First-principles data

Within r2SCAN, MnPd2 (Pnma) is found to have a net magnetic moment of 0.00 μB/formula unit.

BaLa3Ga4 (Pmm2) was studied in r2SCAN+rVV10, where its net magnetic moment equals 0.00 μB/formula unit.

Within PBEsol, CeAu2Cd (No. 225) (remark: doubtful) is found to have a net magnetic moment of 0.42 μB/formula unit.

SrCaMn4P4 (No. 65) was studied in TASK (remark: another spin order may be lower), where its net magnetic moment equals 12.19 μB/formula unit.

Within AM05, Cu3NiV4O14 (No. 1) (remark: doubtful: the run may have ended in a false, metastable or unconverged electronic or spin state; another spin order may be lower) is found to have a net magnetic moment of 1.90 μB/formula unit.

Fe2AsI (No. 99) was studied in PBE+rVV10L (remark: another spin order may be lower), where its net magnetic moment equals 4.61 μB/formula unit.

Within r2SCAN+rVV10, CsRbO (No. 62) is found to have a net magnetic moment of 0.00 μB/formula unit.

Pd3Co3GeSi2 (No. 174) was studied in PBEsol (remark: another spin order may be lower), where its net magnetic moment equals 1.68 μB/formula unit.

IrCo3Ni3 (No. 160) was studied in BEEF-vdW (remark: another spin order may be lower), where its net magnetic moment equals 7.35 μB/formula unit.

Within r2SCAN, Ni5O3(OH)4 (C2) is found to have a net magnetic moment of 0.00 μB/formula unit.

Within r2SCAN, V4Cr3Al (No. 123) is found to have a net magnetic moment of 0.43 μB/formula unit.

Pd8Al (I4/mmm) was studied in r2SCAN, where its net magnetic moment equals 0.00 μB/formula unit.